r2SCAN+rVV10 run on C23H27BrO4 (space group P1, #1) finished: elastic constant C44 = 8.6 GPa, elastic constant C55 = 4.9 GPa, elastic constant C66 = 8.1 GPa, elastic constant C14 = 3.0 GPa, elastic constant C15 = 2.2 GPa, elastic constant C16 = 3.3 GPa
r2SCAN run on Ta4GaP (space group P4/mcc) finished: elastic constant C11 = 358 GPa, elastic constant C12 = 155 GPa, elastic constant C13 = 155 GPa, elastic constant C33 = 318 GPa, elastic constant C44 = 114 GPa, elastic constant C66 = 128 GPa
r2SCAN run on Mg6Sn5Bi intermetallic (space group Immm, #71) finished: elastic constant C44 = 4.9 GPa, elastic constant C55 = 11.0 GPa, elastic constant C66 = 13.6 GPa
r2SCAN run on Al7BN8 (space group Cm, #8) finished: elastic constant C44 = 140 GPa, elastic constant C55 = 129 GPa, elastic constant C66 = 128 GPa, elastic constant C15 = 1.9 GPa, elastic constant C25 = 9.6 GPa, elastic constant C35 = -5.5 GPa
r2SCAN run on Zr3Co2Zn intermetallic (space group P4/mmm, #123) finished: elastic constant C11 = 203 GPa, elastic constant C12 = 85.6 GPa, elastic constant C13 = 92.3 GPa, elastic constant C33 = 184 GPa, elastic constant C44 = 63.8 GPa, elastic constant C66 = 71.6 GPa
r2SCAN run on Zr2TiIn (space group P4/mmm) finished: elastic constant C11 = 125 GPa, elastic constant C12 = 65.4 GPa, elastic constant C13 = 88.0 GPa, elastic constant C33 = 128 GPa, elastic constant C44 = 77.6 GPa, elastic constant C66 = 50.5 GPa
r2SCAN run on Ca3Mn2N4 (calcium manganese nitride) (space group C2/m, #12) finished: elastic constant C44 = 69.3 GPa, elastic constant C55 = 40.3 GPa, elastic constant C66 = 65.2 GPa, elastic constant C15 = 11.1 GPa, elastic constant C25 = -3.4 GPa, elastic constant C35 = -7.9 GPa
r2SCAN+rVV10 run on Cs(NH3)OH (space group P21/c) finished: elastic constant C11 = 41.3 GPa, elastic constant C12 = 20.5 GPa, elastic constant C13 = 15.7 GPa, elastic constant C22 = 36.0 GPa, elastic constant C23 = 17.2 GPa, elastic constant C33 = 38.6 GPa
r2SCAN+rVV10 run on C40H24CuN6O6 (space group P-1) finished: elastic constant C44 = 1.9 GPa, elastic constant C55 = 18.1 GPa, elastic constant C66 = 3.6 GPa, elastic constant C14 = 4.2 GPa, elastic constant C15 = 23.6 GPa, elastic constant C16 = 10.6 GPa
r2SCAN run on Rb2UO2Cl4·2H2O (space group P-1) finished: elastic constant C24 = 0.0 GPa, elastic constant C25 = 2.2 GPa, elastic constant C26 = 0.8 GPa, elastic constant C34 = -1.0 GPa, elastic constant C35 = -1.3 GPa, elastic constant C36 = -0.7 GPa
r2SCAN+U run on CaNiVO(PO4)2 (space group Pnma, #62) finished: elastic constant C11 = 206 GPa, elastic constant C12 = 93.4 GPa, elastic constant C13 = 56.8 GPa, elastic constant C22 = 247 GPa, elastic constant C23 = 27.5 GPa, elastic constant C33 = 113 GPa
r2SCAN+rVV10 run on Ba6Pt2Cu intermetallic (space group C2/m, #12) finished: elastic constant C44 = 5.5 GPa, elastic constant C55 = 6.8 GPa, elastic constant C66 = 7.9 GPa, elastic constant C15 = 2.5 GPa, elastic constant C25 = 2.2 GPa, elastic constant C35 = 4.6 GPa
r2SCAN run on Ti2NbV2B6 (titanium niobium vanadium boride) (space group Cmmm, #65) finished: elastic constant C11 = 614 GPa, elastic constant C12 = 76.8 GPa, elastic constant C13 = 135 GPa, elastic constant C22 = 569 GPa, elastic constant C23 = 135 GPa, elastic constant C33 = 481 GPa
r2SCAN run on Y2RhZn intermetallic (space group P21/m, #11) finished: elastic constant C46 = 0.2 GPa
r2SCAN run on La14ScAl intermetallic (space group P4/mmm, #123) finished: elastic constant C11 = 55.5 GPa, elastic constant C12 = 9.7 GPa, elastic constant C13 = 19.4 GPa, elastic constant C33 = 37.9 GPa, elastic constant C44 = 22.8 GPa, elastic constant C66 = 12.6 GPa
r2SCAN run on Zr2W4Al3C3 (zirconium tungsten aluminum carbide) (space group C2/c, #15) finished: elastic constant C44 = 114 GPa, elastic constant C55 = 114 GPa, elastic constant C66 = 137 GPa, elastic constant C15 = 4.2 GPa, elastic constant C25 = 0.3 GPa, elastic constant C35 = -2.6 GPa